First-principles data

Crystal  Space group  Functional  Result
LuFe₂Si₂  #139  r²SCAN  volume of the conventional unit cell (Z = 2) 149.6 Å³
Ru₄Rh₅  #139  r²SCAN  volume of the conventional unit cell (18 atoms) 245.3 Å³
K₂Sb₂Al₂O₇  #164  PBE+D3  volume of the conventional unit cell 232.1 Å³; number of atoms in the cell 13
La4Ti2Zn2Bi3AsO4  Fmm2  SevenNet-l3i5 (machine-learned potential)  volume of the conventional unit cell (Z = 4) 1409 Å³
Ag₂GeS₂Se  #36  r²SCAN  volume of the conventional unit cell (24 atoms) 563.7 Å³
CdSe  #186  PET-MAD-S 1.6 (machine-learned potential)  volume of the conventional unit cell (Z = 10) 576.9 Å³; volume per atom 28.84 Å³
CaMg₂Ga₂N₄  #8  r²SCAN  volume of the conventional unit cell (Z = 2) 224.7 Å³; volume per atom 12.48 Å³
PtNiGeSi  #25  HSEsol  volume of the conventional unit cell (Z = 1) 53.65 Å³; volume per atom 13.41 Å³
UScAl4  F-43m  PBE  volume of the conventional unit cell 460.6 Å³; number of formula units Z 4
GaAlB₂N₄  #160  r²SCAN  volume of the conventional unit cell (hexagonal axes) 201.5 Å³; number of formula units Z 3
WP₂  #36  PET-OMAD-S (machine-learned potential)  volume of the conventional unit cell (12 atoms) 174.2 Å³
Ta4Mn  I4/m  MACE-MPA-0 (machine-learned potential)  volume of the conventional unit cell 166.5 Å³; number of atoms in the cell 10; volume per atom 16.65 Å³
CdGeAsP  #24  PBEsol  volume of the conventional unit cell 376.2 Å³; number of atoms in the cell 16
B4 MgO  -  PBE  volume of the conventional unit cell 48.56 Å³; number of formula units Z 2
Ag₃CuGa₂₀S₃₂  #121  HSE06  volume of the conventional unit cell 2440 Å³; number of formula units Z 2
Ta2Ru2CN  Pm  PET-OMat-S (machine-learned potential)  volume of the conventional unit cell 74.78 Å³; number of formula units Z 1
L10 PtZn  -  LDA  volume of the conventional unit cell 27.38 Å³; number of atoms in the cell 2
Li₅CuO₄  #12  WC  volume of the conventional unit cell (Z = 2) 194.5 Å³; volume per atom 9.723 Å³
NaH2ICl8  C2/m  r2SCAN+rVV10  volume of the conventional unit cell (24 atoms) 587.8 Å³
NaNO3  R3m  PBEsol  volume of the conventional unit cell (hexagonal axes) 181.7 Å³; number of atoms in the cell 15
Pb₄Ge₂SeTe₅  #156  r²SCAN  volume of the conventional unit cell (12 atoms) 380.4 Å³
Cr3Rh  Pm-3m  HSE06  volume of the conventional unit cell (Z = 1) 47.59 Å³
SmInS3  Pnma  HSE06+D3  volume of the conventional unit cell (Z = 4) 429.6 Å³
Ta₅Mo  #65  rev-vdW-DF2  volume of the conventional unit cell (Z = 2) 210.0 Å³